Calculated properties

ZnBe₁₅O₁₆ (P4̄m2) | DFT-r2SCAN | unit cell volume (32 atoms) 227.2 Å³